Computed values

Crystal, Symmetry, Method, Remark, Result
K2PbSnO4, P-6m2, DFT-r2SCAN, -, volume of the conventional unit cell 159.8 Å³; number of formula units Z 1
InB4As5, R3m, SevenNet-l3i5 (machine-learned potential), doubtful: it relaxed to a cell whose proportions differ from the given one's by over 8%, "cell volume (hexagonal axes, 30 atoms) 477.7 Å³"
FeRhPd6, P4/mmm, DFT-r2SCAN, -, unit-cell volume 116.6 Å³; number of atoms in the cell 8
HgZnTe2, P3m1, DFT-HSE06, -, cell volume V (8 atoms) 257.3 Å³; volume per atom 32.16 Å³
U3Fe4Ge4, Immm, DFT-r2SCAN, -, cell volume V 388.7 Å³; number of atoms in the cell 22
FeGaBSe4, I-4, DFT-r2SCAN, -, cell volume V 310.0 Å³; number of formula units Z 2
zinc-blende ScN, F-43m, B1WC, -, unit cell volume (Z = 4) 113.6 Å³; volume per atom 14.19 Å³
RaO, P6_3/mmc, PET-MAD-S 1.6 (machine-learned potential), -, volume of the conventional unit cell 90.43 Å³; number of atoms in the cell 4
CrNb3S6, P6_322, r2SCAN+rVV10, -, unit cell volume (Z = 2) 348.6 Å³
α-SnSe, Pnma, LAK, -, unit cell volume (Z = 4) 256.8 Å³
In2PBi, R3m, PET-MAD-S 1.6 (machine-learned potential), -, "volume of the conventional unit cell (hexagonal axes, 12 atoms) 379.4 Å³"
KAu3Sn3, Pmmn, DFT-r2SCAN, -, volume of the unit cell 340.6 Å³; number of atoms in the cell 14
MgInMoO4, Imma, r2SCAN+U, -, unit cell volume (28 atoms) 348.9 Å³
L21 TaCo2Al, -, PET-OMat-S (machine-learned potential), -, conventional cell volume (16 atoms) 210.2 Å³
LaBiAl2O6, I-42m, SevenNet-l3i5+D3(BJ) (machine-learned potential), -, volume of the conventional unit cell 216.3 Å³; number of atoms in the cell 20; volume per atom 10.82 Å³
6H-CdI2, P3m1, r2SCAN+rVV10, -, conventional cell volume (Z = 3) 323.0 Å³